Simulation summary

In2WN4 (space group Fd-3m) by r2SCAN meta-GGA -> cell volume V (Z = 8) 718.5 Å³, volume per atom 12.83 Å³
ordered Mg₀.₈Zn₀.₂O (space group R3̄m) by rigid-ion Morse (force field) -> cell volume V (hexagonal axes) 282.9 Å³, number of atoms in the cell 30
CaMg2SbN (space group P4/mmm) by LAK -> cell volume V 93.85 Å³, number of atoms in the cell 5, volume per atom 18.77 Å³
Ni₂BeGa (space group Fm3̄m) by r2SCAN meta-GGA -> cell volume V 167.4 Å³, number of formula units Z 4
Cs2Ag2HfSeS3 (space group P1) by MACE-MPA-0 (machine-learned potential) -> cell volume V 281.6 Å³, number of formula units Z 1
Sr₂TeSeV₄O₁₆ (space group C2/m) by r2SCAN meta-GGA -> cell volume V 725.8 Å³, number of formula units Z 2, volume per atom 15.12 Å³
CrFe₂B₄ (space group Immm) by r2SCAN meta-GGA -> cell volume V 110.2 Å³, number of atoms in the cell 14
Mn4GaAlC4 (space group C2/m) by DFT (PBE) (remark: not the ground state) -> cell volume V 210.2 Å³, number of formula units Z 2
alpha-SrAl₂O₄ by r2SCAN+rVV10 -> cell volume V 378.8 Å³, number of formula units Z 4
In₃GaN₂Sb₂ (space group C2/m) by HSE06 hybrid DFT -> cell volume V 322.9 Å³, number of formula units Z 2, volume per atom 20.18 Å³
Sc₂CuAl (space group P4/mmm) by r2SCAN+rVV10 -> cell volume V 72.32 Å³, number of formula units Z 1, volume per atom 18.08 Å³
Cd₂Ti₂SnO₈ (space group C2/m) by r2SCAN+rVV10 -> cell volume V 323.7 Å³, number of atoms in the cell 26
Cs₂CaSnBr₆ (space group P4/mmm) by DFT (PBE) -> cell volume V (10 atoms) 398.9 Å³
KICl (space group Cm) by DFT (PBEsol) -> cell volume V (Z = 4) 473.3 Å³
SnZrO₃ (space group Pm3̄m) by DFT (PBEsol) -> cell volume V (5 atoms) 69.98 Å³
LiMg₂₄Ni₇O₃₂ (space group P4/mmm) by r2SCAN meta-GGA -> cell volume V (64 atoms) 585.6 Å³